Y3Cu2Zn in P4/mmm by r²SCAN → colour CIELAB (L*) 72, colour CIELAB (a*) -2, colour CIELAB (b*) 7, colour CIELAB (C*) 7
La2Ir4ZnSn3 in P-4m2 by r²SCAN → colour CIELAB (L*) 77, colour CIELAB (a*) 1, colour CIELAB (b*) 1, colour CIELAB (C*) 1
MnCoSb in P4/nmm by r²SCAN → colour CIELAB (L*) 72, colour CIELAB (a*) 3, colour CIELAB (b*) 0.00, colour CIELAB (C*) 3
Zr₁₂TaIn₃ in P4/mmm by r²SCAN → colour CIELAB (L*) 80, colour CIELAB (a*) 0.00, colour CIELAB (b*) 3, colour CIELAB (C*) 3
SrZn in P6₃/mmc by r²SCAN+rVV10 → colour CIELAB (L*) 86, colour CIELAB (a*) 2, colour CIELAB (b*) 6, colour CIELAB (C*) 6
Y₅Rh₄In in P4/mmm by r²SCAN → colour CIELAB (L*) 72, colour CIELAB (a*) 5, colour CIELAB (b*) 4, colour CIELAB (C*) 6
Ba₂Zn₃Ga₄Ge in P4̄m2 by r²SCAN → colour CIELAB (L*) 79, colour CIELAB (a*) 2, colour CIELAB (b*) -1, colour CIELAB (C*) 2
CaV2As2 in I4/mmm by r²SCAN → colour CIELAB (L*) 69, colour CIELAB (a*) 2, colour CIELAB (b*) -2, colour CIELAB (C*) 3
Sc₄HfSb₅ in Immm by r²SCAN+rVV10 → colour CIELAB (L*) 72, colour CIELAB (a*) 0.00, colour CIELAB (b*) 0.00, colour CIELAB (C*) 0.00
Hf6Sn2Si in P-62m by r²SCAN → colour CIELAB (L*) 80, colour CIELAB (a*) -5, colour CIELAB (b*) 14, colour CIELAB (C*) 15
Ni3Te2 in Ibam by r²SCAN → colour CIELAB (L*) 79, colour CIELAB (a*) 3, colour CIELAB (b*) 7, colour CIELAB (C*) 8
Ba₂Au₃Bi in Fmmm by r²SCAN → colour CIELAB (L*) 69, colour CIELAB (a*) 5, colour CIELAB (b*) 1, colour CIELAB (C*) 5
RhB in P6₃/mmc by r²SCAN → colour CIELAB (L*) 71, colour CIELAB (a*) 1, colour CIELAB (b*) -2, colour CIELAB (C*) 2
La2PtGa3 in Fmmm by r²SCAN → colour CIELAB (L*) 71, colour CIELAB (a*) 1, colour CIELAB (b*) 2, colour CIELAB (C*) 3
SrNi₄Ga₈ in I4/mmm by r²SCAN → colour CIELAB (L*) 77, colour CIELAB (a*) 0.00, colour CIELAB (b*) -1, colour CIELAB (C*) 1
ZrMnSi₂ in Immm by r²SCAN → colour CIELAB (L*) 75, colour CIELAB (a*) 0.00, colour CIELAB (b*) 2, colour CIELAB (C*) 2
Y2Ga3Al in Cm by r²SCAN → colour CIELAB (L*) 77, colour CIELAB (a*) -1, colour CIELAB (b*) -3, colour CIELAB (C*) 3
BaAgZn₃ in Fmm2 by r²SCAN → colour CIELAB (L*) 87, colour CIELAB (a*) -1, colour CIELAB (b*) 1, colour CIELAB (C*) 2
Pd4Cu3Ge2 in C2/m by r²SCAN → colour CIELAB (L*) 77, colour CIELAB (a*) 5, colour CIELAB (b*) 8, colour CIELAB (C*) 9
Ti₃Al in Pmmn by r²SCAN → colour CIELAB (L*) 79, colour CIELAB (a*) 1, colour CIELAB (b*) 0.00, colour CIELAB (C*) 1
La2Ni4AuGe3 in P-4m2 by r²SCAN → colour CIELAB (L*) 78, colour CIELAB (a*) 1, colour CIELAB (b*) 11, colour CIELAB (C*) 11
Sc₄CNS₂ in P3̄m1 by r²SCAN → colour CIELAB (L*) 64, colour CIELAB (a*) 1, colour CIELAB (b*) 0.00, colour CIELAB (C*) 1
La₃Pd₂Pt₂Ge₄ in Immm by r²SCAN → colour CIELAB (L*) 68, colour CIELAB (a*) 4, colour CIELAB (b*) 1, colour CIELAB (C*) 5
Y₆Ru₂Ga in Immm by r²SCAN → colour CIELAB (L*) 79, colour CIELAB (a*) 0.00, colour CIELAB (b*) -1, colour CIELAB (C*) 1